crystal	theory	⟨m_h*⟩ (HSE06) [m_0]	hole Fermi surface complexity factor (HSE06)	hole density-of-states effective mass (HSE06) [m_0]	hole mass m_h along the lowest-mass direction with the HSE06 hybrid functional [m_0]	HSE06-calculated hole mass m_h along the highest-mass direction [m_0]	min[E_VB1(k) − E_VB2(k)] for the top two valence bands near the VBM (HSE06) [eV]
Ni2In-type BaH₂	a calculation of masses (PBEsol's bands fitted to HSE06's, with spin-orbit coupling)	0.34	1.2	0.38	0.20	0.55	1.64